Simulation summary

Within r2SCAN with HSE06 band edges, an aluminum-on-tin antisite in orthorhombic Sn₂Al₂Ca₂O₉ (Pbcn) (at the chemical potential limit most favorable to the defect) is found to have a formation energy in the -1 charge state with the Fermi level at the valence band maximum of 3.43 eV.